Simulation summary

crystal & symmetry & method & r2SCAN molecular adsorption energy of H$_{2}$S [eV] \\
\hline
Ni$_{5}$Er$_{2}$B$_{4}$(001) slab & No. 12 & r2SCAN meta-GGA & -1.36 \\